Ga2Al3O8 (No. 12), (100) face | DFT-r2SCAN | γ_surf 1.19 J/m²
Sc2In3 (No. 83), (100) face, film thickness 10.6 Å | DFT-PBEsol | γ_surf 1.17 J/m²
Sc2IrPt (No. 123), (100) face, top layer half a layer of Sc, then IrPt | DFT-r2SCAN | γ_surf 2.13 J/m²
NiIr2 (No. 71), (001) face, top layer half a layer of Ni, then Ir | DFT-r2SCAN | γ_surf 2.77 J/m²
ordered ZnS0.6Se0.4 (No. 44), (100) face, film thickness 7.7 Å | DFT-r2SCAN | γ_surf 0.48 J/m²
Mo2B (No. 87), (111) face | DFT-r2SCAN | γ_surf 3.40 J/m²
Ca12Be17O29 (No. 216), (110) face | DFT-r2SCAN | γ_surf 1.56 J/m²
BaTb2PdO5 (P4/mbm), (201) surface | DFT-r2SCAN | γ_surf 1.52 J/m²
TaNO (I41md), (110) surface, 9.7 Å film | DFT-HSE06 | γ_surf 1.84 J/m²
SrN2 (No. 139), (110) face | DFT-r2SCAN | γ_surf 0.45 J/m²
CuPdS2 (No. 131), (103) face | DFT-r2SCAN | γ_surf 0.64 J/m²
YMnCo4 (P-6m2), (10-10) surface | DFT-r2SCAN | γ_surf 1.86 J/m²